Simulation summary

## cubic LiNbO3 (space group Pm-3m)
GGA-PBE results
cell volume: 61.78 Å³
number of formula units Z: 1
volume per atom: 12.36 Å³

## rhombohedral Al3Ga3PAs5 (space group R3)
GGA-PBEsol results
cell volume (hexagonal axes, Z = 3): 804.9 Å³